Calculated properties

Ni3InSnSe2 in R-3m, No. 166 | HSE06 | DOS within ~0.2 eV of E_F 0.326 states/eV per atom
CO2 in P42/mnm, No. 136 | r²SCAN+rVV10 | ΔE_hull 9 meV/atom | cohesive energy (E_coh) 5.84 eV per atom | crystal density 1.81 g/cm^3 [experimental value: CO2 (cubic, Pa-3): density = 1.56 g/cm³ (194 K)]